Calculated properties

tetragonal Co1 La1 Ni1 P2 (I-4m2) by r²SCAN => unit cell volume (Z = 2) 161.3 Å³
triclinic Na1 P2 S6 Yb1 (P-1) by PBE+D3 => unit cell volume (20 atoms) 428.6 Å³, volume per atom 21.43 Å³